First-principles data

compound & space group & case & method & remark & result \\
\hline
Ga3O7As & #160 & - & DFT (r2SCAN) & - & static permittivity 10 \\
Zr2HfN3 & #164 & - & DFT (r2SCAN) & - & quadrupole coupling size (Zr) 1.72 MHz; highest NQR line (Zr) 0.515 MHz \\
AlGa4Cu3Y2 & #115 & - & DFT (r2SCAN) & - & states at the Fermi level 0.32 per eV per atom \\
YbRh3B2 & P6/mmm & - & DFT (r2SCAN) & - & plasma frequency 2.72 eV; rms Fermi velocity 2.24 ×10⁵ m/s; resistivity times mean free path 24.6 ×10⁻¹⁶ Ω m²; lowest plasma frequency 2.41 eV; highest plasma frequency 3.27 eV; resistivity times mean free path along best axis 17.2 ×10⁻¹⁶ Ω m² \\
AgTe2Se4 & P-1 & - & r2SCAN+rVV10 & - & shear modulus 14.3 GPa; Young's modulus 38.3 GPa; Poisson ratio 0.34; density 6.01 g/cm³; hydrostatic bulk modulus 36.6 GPa; universal anisotropy index 1.2 \\
Mn3Li2I8 & #166 & - & r2SCAN+U+rVV10 & - & energy above hull 52 meV/atom; density 4.52 g/cm³; formation energy with spin-orbit coupling -0.939 eV/atom \\
TiFe2Ge & #123 & - & DFT (r2SCAN) & - & field gradient Vzz (Ge) 8.01 ×10²¹ V/m²; field gradient's asymmetry (Ge) 0.00; quadrupole coupling size (Ge) 38.0 MHz; highest NQR line (Ge) 6.33 MHz \\
IrAc2LiO6 & #148 & - & DFT (r2SCAN) & - & net moment 0.2 μB/atom \\
ScNiGe & Pnma & neutral Ni vacancy, Ni-rich & DFT (r2SCAN) & - & defect formation energy 1.5 eV \\
OsMn4Ge & #65 & - & DFT-PBEsol & doubtful; without LO-TO splitting & top optical phonon 280 cm-1 \\
Al5Co2Ti & #139 & - & DFT (r2SCAN) & - & energy of formation -0.5 eV/atom \\
Bi3Pd3Y & #36 & - & r2SCAN+rVV10 & - & net moment 0.0 μB/atom \\
HfInAgS4 & #74 & - & DFT (r2SCAN) & - & static permittivity 21 \\
Pt6RuTa2 & #12 & - & DFT (r2SCAN) & - & states at the Fermi level per eV per atom of its element (Ta 5d) 0.44; states at the Fermi level per eV per atom of its element (Ru 4d) 0.94; states at the Fermi level per eV per atom of its element (Pt 5d) 0.41 \\
C16H11AgF2N3O2P & #2 & - & r2SCAN+rVV10 & - & elastic constant (C24) -2.4 GPa; elastic constant (C25) -4.3 GPa; elastic constant (C26) 0.5 GPa; elastic constant (C34) -27.8 GPa; elastic constant (C35) -51.6 GPa; elastic constant (C36) 10.3 GPa \\
V3NbO10 & #6 & - & DFT (r2SCAN) & - & energy of formation -2.6 eV/atom \\
Li2GeF6 & P42/mnm & interstitial Ge, in the growth that favours it most & r2SCAN with HSE06 band edges & further charges may be stable & formation energy with Fermi level at valence band top (charge +4) -12.11 eV; formation energy with Fermi level at valence band top (charge +3) -9.00 eV; formation energy with Fermi level at valence band top (charge +2) -6.77 eV; formation energy with Fermi level at valence band top (charge 0) 4.67 eV \\
Ba2Mg3Ga2 & C2/m & - & DFT (r2SCAN) & - & mean Bader charge (Ba) 1.05 e; mean Bader charge (Mg) 0.91 e; mean Bader charge (Ga) -2.42 e \\
Ti3Ta2N4 & P-3m1 & - & DFT (r2SCAN) & - & mean ε2 of the transitions between bands from 800 to 2500 nm 38.0; mean absorption of a small sphere in water from 700 to 1350 nm 4.6 μm² per μm³; mean absorption of a small sphere in water from 400 to 700 nm 27.7 μm² per μm³ \\
FePuH5 & #71 & - & DFT (r2SCAN) & - & states at Fermi level with spin-orbit coupling 0.48 per eV per atom \\
C7H5P & #7 & - & r2SCAN+D3(BJ)-ATM & - & mean electron mass 2.19 m_e \\
C5FeS5 & #15 & - & DFT (LDA) & doubtful: it includes the strain energy of another functional's geometry & energy of formation 0.7 eV/atom \\
PuNiBaS4 & #2 & - & DFT (r2SCAN) & - & energy above hull 62 meV/atom; cohesive energy 4.70 eV/atom; density 5.71 g/cm³; formation energy with spin-orbit coupling -1.601 eV/atom \\
Bi4La2O9 & #5 & - & DFT (r2SCAN) & signs depend on the cell's orientation & ions' part of the Pockels coefficient (r43) 6.46 pm/V; ions' part of the Pockels coefficient (r22) 2.50 pm/V; ions' part of the Pockels coefficient (r63) -2.28 pm/V; ions' part of the Pockels coefficient (r32) 1.89 pm/V; ions' part of the Pockels coefficient (r61) 1.34 pm/V; ions' part of the Pockels coefficient (r12) 1.09 pm/V \\